{"compound": "Fr2Cu3SnF12", "space_group": "R-3m", "method": "r2SCAN", "shortest Cu–F bond length [Å]": 1.90, "shortest Sn–F bond length [Å]": 1.98, "shortest Fr–F bond length [Å]": 3.17}
{"compound": "K4Y3MnS8", "space_group": "R-3m", "method": "r²SCAN+rVV10", "shortest Mn–S bond length [Å]": 2.59, "shortest Y–S bond length [Å]": 2.73, "shortest K–S bond length [Å]": 3.12}
{"compound": "Mg6CoO8", "space_group": "Fm-3m", "method": "r²SCAN+U", "shortest Co–O bond length [Å]": 1.90, "shortest Mg–O bond length [Å]": 2.08}
{"compound": "Zr2V3Ru", "space_group": "P63/mmc", "method": "r2SCAN", "shortest V–Ru bond length [Å]": 2.56, "shortest Zr–V bond length [Å]": 2.95}
{"compound": "UCo2Si2", "space_group": "I4/mmm", "method": "r2SCAN", "shortest Co–Si bond length [Å]": 2.29, "shortest U–Co bond length [Å]": 3.05}
{"compound": "KLiNp2Br8", "space_group": "P-1", "method": "r²SCAN+U", "shortest Li–Br bond length [Å]": 2.72, "shortest Np–Br bond length [Å]": 2.86, "shortest K–Br bond length [Å]": 3.17}
{"compound": "BaZn6Ge2", "space_group": "P4/mmm", "method": "r2SCAN", "shortest Zn–Ge bond length [Å]": 2.55, "Zn–Zn nearest-neighbor distance [Å]": 2.69, "shortest Ba–Ge bond length [Å]": 3.37}
{"compound": "Ni2CoGe", "space_group": "P4/mmm", "method": "r2SCAN", "shortest Co–Ge bond length [Å]": 2.52, "Ni–Ni nearest-neighbor distance [Å]": 2.52}
{"compound": "Y6SbO12", "space_group": "R-3", "method": "r2SCAN", "shortest Sb–O bond length [Å]": 2.00, "shortest Y–O bond length [Å]": 2.20}
{"compound": "Ba2Sr2Y2Cu6O13", "space_group": "Fmm2", "method": "r2SCAN", "shortest Cu–O bond length [Å]": 1.80, "shortest Y–O bond length [Å]": 2.35, "shortest Sr–O bond length [Å]": 2.61, "shortest Ba–O bond length [Å]": 2.70}
{"compound": "Y2TiIr3", "space_group": "P63/mmc", "method": "r2SCAN", "shortest Ti–Ir bond length [Å]": 2.60, "shortest Y–Ir bond length [Å]": 2.96}
{"compound": "MgRh2Al10", "space_group": "Cmcm", "method": "r2SCAN", "shortest Rh–Al bond length [Å]": 2.54, "Al–Al nearest-neighbor distance [Å]": 2.66, "shortest Mg–Al bond length [Å]": 3.09}
{"compound": "La3ZrPd12", "space_group": "P4/mmm", "method": "r2SCAN", "Pd–Pd nearest-neighbor distance [Å]": 2.80, "shortest Zr–Pd bond length [Å]": 2.80, "shortest La–Pd bond length [Å]": 2.93}
{"compound": "InIBr", "space_group": "C2", "method": "r²SCAN+rVV10", "shortest In–Br bond length [Å]": 2.54, "shortest In–I bond length [Å]": 2.72}
{"compound": "YCo2AsN", "space_group": "Cmcm", "method": "r2SCAN", "shortest Co–N bond length [Å]": 1.84, "shortest Co–As bond length [Å]": 2.33, "shortest Y–N bond length [Å]": 2.49}
{"compound": "Y2MgAl2", "space_group": "P4/mbm", "method": "r2SCAN", "Al–Al nearest-neighbor distance [Å]": 2.64, "shortest Mg–Al bond length [Å]": 2.93, "shortest Y–Al bond length [Å]": 3.09}
{"compound": "La4Ni2InGe4", "space_group": "C2/m", "method": "r2SCAN", "shortest Ni–Ge bond length [Å]": 2.42, "shortest In–Ge bond length [Å]": 3.02, "shortest La–Ge bond length [Å]": 3.09}
{"compound": "Ca2Pd5Bi3", "space_group": "Cmc21", "method": "r2SCAN", "shortest Pd–Bi bond length [Å]": 2.71, "shortest Ca–Pd bond length [Å]": 2.99}
{"compound": "Sr2SiSe4", "space_group": "P21/m", "method": "r²SCAN+rVV10", "shortest Si–Se bond length [Å]": 2.26, "shortest Sr–Se bond length [Å]": 3.08}
{"compound": "CoGa2Se4", "space_group": "P-3m1", "method": "r²SCAN+rVV10", "shortest Ga–Se bond length [Å]": 2.36, "shortest Co–Se bond length [Å]": 2.47}
{"compound": "Ca8Au2In", "space_group": "C2/m", "method": "r2SCAN", "shortest Ca–Au bond length [Å]": 3.03, "shortest Ca–In bond length [Å]": 3.33}
{"compound": "CsRbMgPb", "space_group": "P21/m", "method": "r2SCAN", "shortest Mg–Pb bond length [Å]": 2.83, "shortest Rb–Pb bond length [Å]": 3.96, "shortest Cs–Rb bond length [Å]": 4.06}
{"compound": "CrN2Se2", "space_group": "C2/m", "method": "r²SCAN+rVV10", "N–N nearest-neighbor distance [Å]": 1.09, "shortest Cr–Se bond length [Å]": 2.48}
{"compound": "Ta5Nb4Mo", "space_group": "P4/mmm", "method": "r2SCAN", "shortest Ta–Mo bond length [Å]": 2.80, "shortest Ta–Nb bond length [Å]": 2.85}